Computed values

r²SCAN run on orthorhombic Sr2SiO4 (Pna21, orthorhombic) finished: formation enthalpy = -3.30 eV/atom [observed: Sr2SiO4 (phase not stated): formation enthalpy -2305 kJ/mol, or -3.413 eV/atom]
r²SCAN run on hexagonal ZrAgAu (P-6m2, hexagonal) finished: calculated energy gap = 0.00 eV
r²SCAN run on Sr6V9O2S22 (P-1) finished: stiffness matrix element C24 = -6.3 GPa, stiffness matrix element C25 = 0.5 GPa, stiffness matrix element C26 = -0.1 GPa, stiffness matrix element C34 = 13.3 GPa, stiffness matrix element C35 = 0.1 GPa, stiffness matrix element C36 = 1.5 GPa
r2SCAN with HSE06's shift run on IGO glass (In:Ga = 62:38) (remark: a learned potential made the glass) finished: optical constant n at 633 nm = 2.069
r2SCAN with HSE06 band edges run on corundum-type Mg4Nb2O9, Dy_Mg center, Wyckoff position 4d (1/3, 2/3, 0.31), most favorable growth conditions for the defect (remark: further charges may be stable) finished: E_f(q = +1, EF = E_VBM) = -2.57 eV, E_f(q = 0, EF = E_VBM) = 1.75 eV
r²SCAN run on rhombohedral Sr3Ag7Ga2 (R-3m, rhombohedral) finished: density of states at the Fermi level = 0.53 per eV per atom
r²SCAN run on orthorhombic Ni5Ir2Al5Si3 (Pmm2, orthorhombic) finished: volume per atom = 12.4 Å^3/atom
r²SCAN run on orthorhombic GaIrS (Pmn21, orthorhombic) finished: DOS effective mass md* of the conduction band = 1.8 m0, conduction-band effective DOS at 300 K = 5.8e+19 per cm³, CB1–CB2 separation = 0.21 eV, hole effective mass mh* = 0.46 m0, mdh* = 0.91 m0, effective valence band density of states (300 K) = 2.2e+19 per cm³